| Crystal | Space group | Theory | Result |
|---|---|---|---|
| tetragonal In12Bi3Sb | P4/mmm | r²SCAN+rVV10 | volume 27.4 Å³ per atom |
| monoclinic CrSnF4 | C2/c | HSE06 | electronic permittivity 3.01; refractive index 1.74; birefringence 0.039; reflectance below the gap 0.072; electronic polarisability 8.41 Å³ per formula unit |